First-principles data

At the HSE06 level, neutral interstitial O (O(i)) in LiAcSbH in P3m1 (supercell of 32 atoms) shows a calculated widest gap in the density of states around EF of 1.791 eV and a calculated E_LUMO − E_HOMO of 1.791 eV.
According to SevenNet-l3i5 (machine-learned potential), RbBrF6 in R-3m has a volume per atom of 17.8 Å^3/atom.